Computed values

When MgPd2 in Pnma is calculated with r2SCAN, the R(450 nm) is 55 %, the R(550 nm) is 61 %, the R(633 nm) is 64 % and the R(650 nm) is 64 %.

When amorphous Si88Al12 oxide is calculated with r2SCAN+rVV10 (remark: a learned potential made the glass; the cells have voids; this method failed its lab check; its conductivities tend to be low), the thermal conductivity at 100 K from Allen-Feldman theory is 0.458 W m⁻¹ K⁻¹, the thermal conductivity at 150 K from Allen-Feldman theory is 0.644 W m⁻¹ K⁻¹, the thermal conductivity at 200 K from Allen-Feldman theory is 0.773 W m⁻¹ K⁻¹, the thermal conductivity at 250 K from Allen-Feldman theory is 0.868 W m⁻¹ K⁻¹, the thermal conductivity at 400 K from Allen-Feldman theory is 1.04 W m⁻¹ K⁻¹ and the thermal conductivity at 500 K from Allen-Feldman theory is 1.10 W m⁻¹ K⁻¹.

We ran OFR2 on Hf9BiSi5 (hafnium bismuth silicide) in Cmmm, orthorhombic (small pair separation) and found that its electronic DOS in a window of about ±0.4 eV centered on the Fermi energy is 0.605 states/eV per atom.

When LaFeNiSi2 (lanthanum iron nickel silicide) in I-4m2, tetragonal is calculated with r2SCAN + SOC, the anisotropy constant K is 0.26 MJ/m³ and the magnetocrystalline anisotropy energy is 0.13 meV per magnetic atom.

When RbAlSi (rubidium aluminum silicide) in P63/mmc, hexagonal is calculated with LDA, the compression modulus is 36 GPa.

We ran r2SCAN on GaSn2 intermetallic in C2/m, monoclinic and found that its dip position in the reflection spectrum is 650 nm and its reflectance at the dip is 81 %.

We ran r2SCAN+rVV10 on La4N2S3 in C2/m, monoclinic and found that its compression modulus is 61 GPa.

When conduction electrons in ordered GaAs0.875P0.125 in F-43m, cubic is calculated with PBEsol on HSE06 bands, the DOS effective mass including valley degeneracy at room temperature is 0.075 m0, the effective DOS at room temperature is 0.051 ×10¹⁹ per cm³, the calculated Seebeck coefficient S at room temperature and 1 × 10¹⁸ cm⁻³ is -140 μV K⁻¹, the modeled maximum power factor at room temperature is 23 μW/(cm K²), the ε∞ is 11.0 and the low-frequency dielectric constant ε(0) is 13.0.

We ran PBEsol on B2 NiTi in Pm-3m, cubic (at 4 GPa) and found that its theoretical band gap Eg is 0.00 eV. Experimentally, NiTi (austenite, Pm-3m) at ambient pressure has a band gap of 0 eV (metallic, no gap).

We ran r2SCAN on NaSrRuTcO6 in R3, rhombohedral and found that its compression modulus is 181 GPa.

We ran r2SCAN on ZrZnSi (zirconium zinc silicide) in Pnma, orthorhombic and found that its size of the Zn NMR quadrupolar coupling CQ is 8.27 MHz, its highest-frequency Zn NQR line is 2.44 MHz, its electric field gradient (EFG) Vzz at silicon nuclei is 3.32 ×10²¹ V/m² and its asymmetry parameter of the electric field gradient at Si is 0.05.

When Ba3Bi2PuO9 in P-3m1 is calculated with r2SCAN shifted to the HSE06 gap, the static refractive index n(0) is 2.83, the ε∞ is 7.99, the n at 589 nm is 2.68, the long-wavelength birefringence is 0.129, the refractive-index anisotropy at 589 nm is 0.300 and the energy at which direct absorption first reaches 1 per micrometre is 1.03 eV.

When CuMgCoF6 in C2/c (at 300 K) is calculated with r2SCAN+U, the size of cubic forces relative to harmonic forces in per cent for classical thermal motion is 20, the percentage of the inverse lifetime of heat-carrying phonons due to four-phonon collisions is 8 and the percentage of κ_lat carried by phonon coherences is 20.

We ran r2SCAN+rVV10 with HSE06 band edges on Dy2O3(110)/GaSb(110) (remark: 4f levels left out) and found that its valence band discontinuity ΔEv (positive if higher in Dy2O3) is -2.63 eV and its conduction band discontinuity ΔEc (positive if higher in Dy2O3) is 2.25 eV.

We ran r2SCAN on Sc4RuRh in P4/mmm and found that its electric field gradient (EFG) Vzz at ruthenium nuclei is 6.77 ×10²¹ V/m², its asymmetry parameter of the electric field gradient at Ru is 0.00, its size of the Ru NMR quadrupolar coupling CQ is 75.3 MHz, its highest-frequency Ru NQR line is 22.6 MHz, its electric field gradient (EFG) Vzz at rhodium nuclei is 1.54 ×10²¹ V/m² and its asymmetry parameter of the electric field gradient at Rh is 0.00.

We ran r2SCAN on Zr6NiGa2 intermetallic in P-62m, hexagonal (remark: has imaginary modes) and found that its largest imaginary phonon frequency is -35 1/cm and its phonon cut-off frequency ν_max is 229 1/cm.

When Ti3GaC (titanium gallium carbide) in Pm-3m, cubic is calculated with PET-MAD-S 1.6 (machine-learned potential), the volume is 14.2 Å^3/atom.

When V2NiSbPo in P-6m2, hexagonal is calculated with r2SCAN (remark: not an altermagnet, but too close in energy to one to be ranked), the maximum spin polarization of the current over all directions is 0.00 %, the maximum altermagnetic splitting ΔE_max is 0.00 eV and the mean altermagnetic spin-splitting energy ⟨ΔE⟩ is 0.000 eV.

When La4Mn3Sb8 in I-42m is calculated with r2SCAN+rVV10, the volume is 27.8 Å^3/atom.

When the (010) surface of Nb7O8 (niobium oxide) in Cmmm, orthorhombic (slab: large) is calculated with BEEF-vdW, on RPBE's structures, the energy of adsorption Ead of hydrogen at the BEEF-vdW level is 0.25 eV.

We ran r2SCAN on Y3O (yttrium oxide) in P6322, hexagonal and found that its shortest Y–O bond length is 2.46 Å.

When YLaNi4Ga2 in P-6m2 is calculated with SevenNet-l3i5 (machine-learned potential), the lowest zone-centre optic mode frequency (negative when imaginary) is 59.96 1/cm.

We ran HSE06 on AgHf4N3 (silver hafnium nitride) in R-3m, rhombohedral and found that its theoretical band gap Eg is 0.00 eV.

We ran r2SCAN on Co4InGe6 (cobalt indium germanide) in I-42m, tetragonal and found that its compression modulus is 139 GPa.

We ran HSE06 on Rb2MoIBr5 in I4mm and found that its theoretical band gap Eg is 1.15 eV.

We ran r2SCAN on amorphous 71ZrO2·20SrO·9HfO2 (remark: a learned potential made the glass) and found that its εs is 19.944.

We ran r2SCAN on Sc2PtP (scandium platinum phosphide) in Amm2, orthorhombic and found that its scandium 3d occupation number per atom is 1.8, its DOS-weighted average of E − EF over occupied Sc 3d states is -2.89 eV, its platinum 5d occupation number per atom is 8.9, its DOS-weighted average of E − EF over occupied Pt 5d states is -4.13 eV, its phosphorus 3p occupation number per atom is 4.1 and its DOS-weighted average of E − EF over occupied P 3p states is -3.99 eV.

When Mg migration by the vacancy mechanism in MgP4 in P21/c (charge: 2, path: the easiest) is calculated with HSE06 on a learned potential's paths, the migration barrier is 1.86 eV.

We ran r2SCAN on LuMn6Ge6 (lutetium manganese germanide) in P6/mmm, hexagonal and found that its germanium 4s occupation number per atom is 1.4, its DOS-weighted average of E − EF over occupied Ge 4s states is -9.01 eV, its germanium 4p occupation number per atom is 2.9 and its DOS-weighted average of E − EF over occupied Ge 4p states is -3.60 eV.

When Li3RhH4 (lithium rhodium hydride) in Cmcm, orthorhombic (300 K) is calculated with r2SCAN, the lattice component of thermal conductivity (κl) is 3.4 W m⁻¹ K⁻¹, the lattice thermal conductivity κl in the absence of isotopic disorder is 3.5 W m⁻¹ K⁻¹, the polycrystalline lattice thermal conductivity (100 nm grain size) is 2.8 W m⁻¹ K⁻¹, the phonon thermal diffusivity Dph is 1.4 mm²/s and the volumetric heat capacity at constant volume is 2.54 MJ/(m³ K).

When GeVMoO6 in Pc, monoclinic is calculated with r2SCAN+U, the ΔE to next VB (same spin) is 0.44 eV.

When CsSrRhO3 in C2/m is calculated with r2SCAN, the plasma frequency is 1.78 eV, the root-mean-square Fermi velocity is 2.66 ×10⁵ m/s, the ρ0λ product is 53.7 ×10⁻¹⁶ Ω m², the ħω_p,min is 0.04 eV, the largest principal value of ωp is 3.09 eV and the ρλ along the most favorable axis is 17.9 ×10⁻¹⁶ Ω m².